Computed values

Compound & Symmetry & Theory & Remark & Result \\
\hline
Hf$_2$Nb$_5$N$_7$ & C2/m, no. 12 & PBE & - & cell volume V (28 atoms) 311.2 Å³; volume per atom 11.11 Å³ \\
Li$_5$AsO & Pna2$_1$, no. 33 & r2SCAN+rVV10 & - & cell volume V 355.6 Å³; number of atoms in the cell 28 \\
KBrF$_2$ & P6$_3$/mmc, no. 194 & HSE06 & - & unit-cell volume (8 atoms) 197.0 Å³ \\
SrFeO2Cl & C2/m & r2SCAN & not the ground state & cell volume (Z = 4) 361.6 Å³; volume per atom 18.08 Å³ \\
Zn2SiGeP4 & I-4 & LDA & - & volume of the conventional unit cell 299.7 Å³; number of atoms in the cell 16; volume per atom 18.73 Å³ \\
NaAgAs$_2$Te$_4$ & C2/m, no. 12 & r2SCAN+rVV10 & - & cell volume V (Z = 2) 438.1 Å³; volume per atom 27.38 Å³ \\
AlTaO4 & Cmmm & LDA & - & unit cell volume 121.7 Å³; number of atoms in the cell 12; volume per atom 10.14 Å³ \\
Sc4FeZn & P4/mmm & HSE06 & - & conventional cell volume 118.9 Å³; number of formula units Z 1; volume per atom 19.82 Å³ \\
Ca$_2$Pt$_2$SiGe$_5$ & Amm2, no. 38 & r2SCAN & - & unit cell volume 388.4 Å³; number of atoms in the cell 20 \\
Sn & Immm, no. 71 & rVV10 & - & volume of the unit cell 57.87 Å³; number of atoms in the cell 2 \\
FrAuSe & Cmcm & r2SCAN & - & unit cell volume (Z = 4) 464.4 Å³ \\
MgPb3SnS5 & R3m & r2SCAN & - & cell volume V (hexagonal axes) 731.7 Å³; number of atoms in the cell 30 \\
TaWNb$_2$ & Fm$\bar{3}$m, no. 225 & r2SCAN & - & conventional cell volume 277.6 Å³; number of atoms in the cell 16 \\
V$_2$MoTe$_6$ & C2/m, no. 12 & rVV10 & - & unit cell volume (Z = 2) 470.9 Å³; volume per atom 26.16 Å³ \\
thiospinel CoRh2S4 & Fd-3m & r2SCAN & - & conventional cell volume (Z = 8) 947.5 Å³ \\
Sc$_2$GeTe$_4$ & C2/m, no. 12 & HSE06 & - & unit cell volume (Z = 2) 418.5 Å³ \\